DFT results

Tl6SBr4 in P4/mnc by r²SCAN+rVV10 => me* (∥ ab) 0.42 mₑ, effective electron mass in the c direction 0.28 mₑ
W3O8 in Cmmm by r²SCAN+U => normalized volume derivative of the magnetic moment, (V/M)(dM/dV) 1.06, bulk modulus of elasticity 286 GPa